DFT results

Formula  Method  Remark  κ_total(600 K) [W/(m·K)]
amorphous Mo₇₀B₃₀ (at.%)  r2SCAN meta-GGA  a learned potential made the glass; this method failed its lab check  11.6